Pt2Fe5Pd3 (P2/m) / DFT (PBEsol) / Pt-site bond length averaged over the 12 nearest neighbours: 2.660 angstrom
AcPuO4(OH)2 (P-1) / DFT (r2SCAN) / heat of formation: -2.36 eV atom⁻¹